When PtHf3 (space group Pm-3n, #223) is calculated with DFT-r2SCAN, the cell volume V (Z = 2) is 155.7 Å³ and the volume per atom is 19.46 Å³.

When VGa4O8 (space group C2/m, #12) is calculated with DFT-HSE06, the cell volume V is 285.7 Å³ and the number of formula units Z is 2.

When CoNbO4 (space group C2/m) is calculated with r2SCAN+U, the cell volume V is 282.2 Å³ and the number of atoms in the cell is 24.

We ran PET-MAD-S 1.6 (machine-learned potential) on NbTaHf2C4 (space group P2/m, #10) and found that its cell volume V is 93.76 Å³, its number of formula units Z is 1 and its volume per atom is 11.72 Å³.

We ran r2SCAN+U on layered Li2MnO3 (space group C2/m) and found that its cell volume V is 197.3 Å³ and its number of atoms in the cell is 24.

We ran DFT-PBEsol on hexagonal rhenium diboride and found that its cell volume V (Z = 2) is 53.94 Å³.

When AgAlSe2 (space group Pna21) is calculated with DFT-HSE06, the cell volume V (Z = 4) is 398.2 Å³.

We ran DFT-PBEsol on Ba6NiAg (space group P-31c) and found that its cell volume V is 762.4 Å³ and its number of formula units Z is 2.

We ran DFT-r2SCAN on NiTiSi (space group R3m, #160) and found that its cell volume V (hexagonal axes) is 497.2 Å³, its number of formula units Z is 12 and its volume per atom is 13.81 Å³.

When Ga2B2N3P (space group R3m) is calculated with DFT-PBEsol, the cell volume V (hexagonal axes) is 243.2 Å³ and the number of formula units Z is 3.

We ran DFT-r2SCAN on RhNaGe (space group Pnma, #62) and found that its cell volume V (Z = 4) is 208.9 Å³.

When TiSi3C4 (space group P-4m2) is calculated with DFT-r2SCAN, the cell volume V (Z = 1) is 88.57 Å³ and the volume per atom is 11.07 Å³.

When YAlBN3 (space group P3m1) is calculated with rev-vdW-DF2, the cell volume V is 128.0 Å³, the number of atoms in the cell is 12 and the volume per atom is 10.67 Å³.

When VBaOF4 (space group Pca21, #29) is calculated with r2SCAN+U, the cell volume V is 386.7 Å³, the number of atoms in the cell is 28 and the volume per atom is 13.81 Å³.

When AuCsSe (space group Cmcm, #63) is calculated with r2SCANh, the cell volume V is 441.5 Å³ and the number of atoms in the cell is 12.

We ran vdW-DF3-opt2 on Mg2Pb (space group Fm-3m) and found that its cell volume V (Z = 4) is 323.8 Å³ and its volume per atom is 26.98 Å³.